First-principles data

TiNbGe (space group P4/nmm)
functional: PET-OMAD-S (machine-learned potential)
remark: without LO-TO splitting
top optical phonon: 351 cm-1

tetragonal Si11C (space group P-4m2), neutral Si vacancy (site 4 of 6), 48-site supercell, μ_Si at the Si-rich limit
functional: r2SCAN
defect formation energy: 3.32 eV

trigonal Y2AgIn3 (space group P3m1)
functional: r2SCAN
volume: 24.8 Å³/atom

CaGeO3 wollastonite, H interstitial
functional: HSE06
transition level above valence band (+1/-1): 4.18 eV
transition level below conduction band (+1/-1): 1.31 eV

cinnabar-type HgSe (space group P3221), interstitial Se, in the growth that favours it most
functional: r²SCAN+rVV10 with HSE06 band edges
formation energy with Fermi level at valence band top (charge +2): 0.71 eV
formation energy with Fermi level at valence band top (charge +1): 0.88 eV
formation energy with Fermi level at valence band top (charge 0): 1.27 eV

orthorhombic TaNiAs (space group Pnma)
functional: r2SCAN
quadrupole coupling size (Ni): 6.08 MHz
highest NQR line (Ni): 3.24 MHz
field gradient Vzz (As): 5.00 ×10²¹ V/m²
field gradient's asymmetry (As): 0.25
quadrupole coupling size (As): 37.6 MHz
highest NQR line (As): 19.0 MHz

tetragonal CsKCd2F6 (space group P4/mmm)
functional: HSE06
theoretical band gap: 5.28 eV

In0.625Ga0.375As0.25P0.75–In0.5Ga0.5As0.875Sb0.125 heterointerface on InP(001)
functional: HSE06 + spin-orbit coupling
electron barrier from the first layer into the second: -0.294 eV
hole barrier from the first layer into the second: -0.388 eV
theoretical first layer's gap: 1.140 eV
theoretical second layer's gap: 0.458 eV